{"formula": "BaZn2Ga2N4", "sg": "P42/m", "xc": "PBEsol", "density [g/cm^3]": 6.62, "energy relative to competing phases [meV atom⁻¹]": 69}